With TM, we obtain for CsIO6Pt [#149] a unit cell volume (Z = 1) of 158.9 Å³. With PET-OMat-S+D3(BJ) (machine-learned potential), we obtain for Ba6SSe3Te2 [C2/m] a volume of the conventional unit cell of 904.6 Å³ and a number of formula units Z of 2. With r2SCAN+rVV10, we obtain for Hg3TaF6 [C2/m] a conventional cell volume (Z = 2) of 327.8 Å³ and a volume per atom of 16.39 Å³. With rigid-ion Morse (force field), we obtain for Ni2O4Si [#227] a volume of the unit cell (56 atoms) of 530.1 Å³ and a volume per atom of 9.465 Å³.